First-principles data

[DFT-HSE06] ScCl3·6H2O (P21/c): calculated least direct gap = 6.21 eV, calculated band gap with spin-orbit coupling = 6.18 eV
[r2SCAN+rVV10] AuBa2O2Br (R-3m): bulk modulus = 48 GPa
[DFT-r2SCAN] Sn4Ga4Ba3 (Immm): colour CIELAB (L*) = 77, colour CIELAB (a*) = -2, colour CIELAB (b*) = 0.00, colour CIELAB (C*) = 2
[DFT-r2SCAN] alpha-quartz SiO2 (P3221), As on Si's site next to a vacancy of O (remark: As_Si–v_O(+3) may not be converged; the host may rearrange around As_Si–v_O(+2); As_Si–v_O(+2) may not be converged; at or just beyond a band edge in HSE06): transition level above valence band (+3/+2) = -1.24 eV
[DFT-r2SCAN] Ga3Co8Mn4Si (R-3m): electrons per atom (filled shells, Ga 4p) = 2.7, band centre from the Fermi level (filled shells, Ga 4p) = -3.74 eV, electrons per atom (filled shells, Si 3p) = 3.2, band centre from the Fermi level (filled shells, Si 3p) = -4.53 eV
[DFT-r2SCAN] Au2Ba (P6/mmm): states at the Fermi level = 0.29 per eV per atom
[DFT-r2SCAN] CsCa(N3)3·H2O (P-1), hole self-trapping: trapping energy = 0.83 eV, level above valence band = 2.01 eV, distortion energy = 1.18 eV, hopping barrier = 0.38 eV
[DFT-r2SCAN] Sn2AuPdBa (P4/nmm): volume = 25.5 Å³/atom